First-principles data

zinc-blende AlN; PET-MAD-S 1.6 (machine-learned potential); unit cell volume: 83.50 Å³; number of formula units Z: 4
Ta$_{3}$Ir$_{6}$Cu$_{2}$Au (Immm); GAM; unit cell volume: 361.8 Å³; number of atoms in the cell: 24
V$_{2}$Al (Fmmm); PBEsol; cell volume: 163.5 Å³; number of formula units Z: 4
BaZrN$_{2}$ (P4/nmm); PBEsol; cell volume (Z = 2): 142.9 Å³; volume per atom: 17.86 Å³
Cd$_{3}$Te$_{2}$S (P3m1); r²SCAN+rVV10; unit cell volume: 187.3 Å³; number of atoms in the cell: 6
monoclinic Hg₄Mg₄TeSSe₆ (#8); MACE-MPA-0 (machine-learned potential); conventional cell volume: 938.3 Å³; number of formula units Z: 2
C16H11IO (P1); rVV10; volume of the conventional unit cell: 313.0 Å³; number of atoms in the cell: 29; volume per atom: 10.79 Å³
C14H12Br2CdN4S2 (P-1); r²SCAN+rVV10; cell volume: 858.2 Å³; number of formula units Z: 2
Ru$_{3}$PtNi$_{2}$ (P3m1); PBEsol; volume of the unit cell: 77.11 Å³; number of formula units Z: 1; volume per atom: 12.85 Å³
Ce(IO$_{3}$)$_{2}$F$_{2}$ (Pna2$_{1}$); r2SCAN; unit cell volume: 669.2 Å³; number of formula units Z: 4
half-Heusler TiCoAs; PBEsol; unit cell volume (12 atoms): 169.8 Å³; volume per atom: 14.15 Å³
MgAg2SnSe4 (I-42m); PBEsol; volume of the conventional unit cell (Z = 2): 428.2 Å³